{"compound": "Co", "space_group": "Fm3̄m", "method": "DFT-PBEsol", "volume of the conventional unit cell [Å³]": 41.58, "number of atoms in the cell": 4}